Formula; Space group; System; Functional; Remark; Result
orthorhombic Sr2LaIr; Amm2; -; r2SCAN+rVV10; -; "width of hyperbolic range 0.00 eV; mean interband ε2 from 800 to 2500 nm 32"
AgCrF4; Pmna; -; DFT-HSE06; -; calculated band gap 4.40 eV
cubic ZrNiCuZn; F-43m; on the lattice of TiNiCuZn; r2SCAN+rVV10; -; net moment 0.00 μB/atom
cubic YLaAgCu; F-43m; -; DFT (LDA); -; volume 22.5 Å³/atom
monoclinic Zr3Cu5; P21; -; DFT-r2SCAN; the magnetic order is undecided; net moment 0.04 μB/atom
orthorhombic Au2HgTe2; Pmmn; -; PET-OMat-S (machine-learned potential); -; volume 26.4 Å³/atom
cubic Ca19In8N7; Fm-3m; -; DFT-r2SCAN; -; "mean Bader basin volume (Ca) 15.1 Å³; mean Bader basin volume (In) 44.9 Å³; mean Bader basin volume (N) 20.5 Å³"
monoclinic PdTeSe; P21/c; -0.8% uniaxial strain along [010]; v2-sregTM; -; calculated band gap 0.00 eV
orthorhombic Pd7Se4(110)/hexagonal ZnO(10-10) contact; -; -; r2SCAN+rVV10 with HSE06 band edges; this method failed a lab check: a barrier's change between two metals on one substrate; "electron barrier 0.447 eV; hole barrier 2.07 eV"
Sn2Se3S; Pm; at 600 K; r2SCAN+rVV10; -; "cubic forces at classical thermal displacements percent of harmonic 23; four phonon percent of heat carrying phonons scattering 9; tunnelling percent of conductivity 5"
orthorhombic Li4I2BrCl; Pmn21; -; DFT-r2SCAN; -; r2SCAN gap without the coupling 5.03 eV
rhombohedral K2Mg(CO3)2; R-3m; holes; HSE06+SOC; -; "highest power factor over relaxation time (300 K) 9.1 ×10¹⁰ W/(m K² s); highest power factor over relaxation time (600 K) 18 ×10¹⁰ W/(m K² s); highest power factor over relaxation time (900 K) 27 ×10¹⁰ W/(m K² s)"
Sr2CoN; P4/mmm; -; r2SCAN+rVV10; -; "interband ε2 (0.5 eV) 30; interband ε2 (0.75 eV) 24; interband ε2 (1 eV) 16; interband ε2 (1.25 eV) 11; interband ε2 (1.5 eV) 8.5; interband ε2 (2 eV) 12"
cubic V4Ni2N; Fd-3m; Ni 2p core level, reference: NiAl, in space group 221; DFT-r2SCAN; -; "binding energy from the Fermi level 852.87 eV; binding energy shift 0.07 eV; initial state part of the shift 0.35 eV; screening part of the shift -0.28 eV"
tetragonal TaVRu; I4mm; -; DFT-r2SCAN; -; "wavelength (dip in reflectance) 740 nm; reflectance (dip in reflectance) 55 %"
monoclinic RbCr(C2O4)2·2H2O; C2/m; -; r2SCAN+U; -; "electron density of states mass 6.6 m_e; effective density of conduction states at 300 K 4.3e+20 per cm³; distance to the next conduction band of its spin 0.03 eV; distance to the conduction bottom of the other spin 0.05 eV; hole mass 6.5 m_e; hole density of states mass 6.6 m_e"
orthorhombic MgTa2O6; Pbcn; Ta(Mg); r2SCAN with HSE06 band edges; further charges may be stable; emission width at 300 K (hole capture at charge +2) 0.58 eV
CaYCu4Si4; P4/mmm; -; DFT-r2SCAN; -; "field gradient Vzz (Cu) -0.92 ×10²¹ V/m²; field gradient's asymmetry (Cu) 0.44; quadrupole coupling size (Cu) 4.87 MHz; highest NQR line (Cu) 2.51 MHz"
Ca4Au5In; P4/mmm; -; DFT-r2SCAN; -; "elastic constant (C11) 81.5 GPa; elastic constant (C12) 43.7 GPa; elastic constant (C13) 46.8 GPa; elastic constant (C33) 85.1 GPa; elastic constant (C44) 12.0 GPa; elastic constant (C66) 23.6 GPa"
orthorhombic Hf4PtN2; Cmcm; -; DFT-r2SCAN; -; "field gradient Vzz (N) 0.56 ×10²¹ V/m²; field gradient's asymmetry (N) 0.68; quadrupole coupling size (N) 0.278 MHz; highest NQR line (N) 0.255 MHz"
tetragonal Ho12Pt7In; I4/mcm; -; DFT-r2SCAN; -; energy of formation -1.14 eV/atom
EuRu2GeAs; I4mm; -; DFT-r2SCAN; -; states at the Fermi level per eV per atom of its element (As 4p) 0.15
orthorhombic Ca3PdAg2; Cmmm; -; DFT-r2SCAN; -; "interband ε2 (3 eV) 3.8; interband ε2 (5 eV) 3.3"
tetragonal NiPtCu; P4/nmm; -; DFT-r2SCAN; -; "interband ε2 (3 eV) 11; interband ε2 (5 eV) 5.4"